{"formula": "Ba₄Zn₃Al₄Si₁₆", "sg": "P4̄3n, cubic", "xc": "DFT-r2SCAN", "conventional cell volume [Å³]": 1187, "number of atoms in the cell": 54}
{"formula": "Ba₄CaSn₅O₁₅", "sg": "P4/mmm, tetragonal", "xc": "MACE-MPA-0 (machine-learned potential)", "cell volume [Å³]": 360.1, "number of formula units Z": 1, "volume per atom [Å³]": 14.40}
{"formula": "NaSrPO₄", "sg": "P6₁, hexagonal", "xc": "DFT-r2SCAN", "unit cell volume (Z = 6) [Å³]": 585.5}
{"formula": "FeNiTi₂O₆", "sg": "R3, rhombohedral", "xc": "SevenNet-0 (machine-learned potential)", "unit cell volume (hexagonal axes, 30 atoms) [Å³]": 319.4, "volume per atom [Å³]": 10.65}
{"formula": "sodium bismuth sulfide", "sg": "R3m, rhombohedral", "xc": "WC", "volume of the unit cell (hexagonal axes, Z = 3) [Å³]": 288.3}
{"formula": "CsAgBr₆", "sg": "P1̄, triclinic", "xc": "r²SCAN+rVV10", "unit cell volume [Å³]": 259.0, "number of formula units Z": 1}
{"formula": "In₂PAs", "sg": "P3m1, trigonal", "xc": "PET-OMat-S (machine-learned potential)", "conventional cell volume (12 atoms) [Å³]": 336.3}
{"formula": "Al₅As₃Sb₂", "sg": "Cm, monoclinic", "xc": "DFT-r2SCAN", "cell volume V [Å³]": 507.4, "number of formula units Z": 2, "volume per atom [Å³]": 25.37}
{"formula": "ZrSnS₄", "sg": "I4̄, tetragonal", "xc": "DFT-PBEsol", "unit cell volume [Å³]": 334.8, "number of atoms in the cell": 12, "volume per atom [Å³]": 27.90}
{"formula": "Sc₂NbWC₃H", "sg": "R3m, rhombohedral", "xc": "DFT-r2SCAN", "volume of the unit cell (hexagonal axes, 24 atoms) [Å³]": 271.0}
{"formula": "LiVSeS", "sg": "P-3m1", "xc": "DFT-r2SCAN", "unit-cell volume [Å³]": 131.0, "number of formula units Z": 2}
{"formula": "L11 NiCu", "sg": "R3̄m, rhombohedral", "xc": "DFT (LDA)", "unit cell volume (hexagonal axes) [Å³]": 62.52, "number of formula units Z": 3}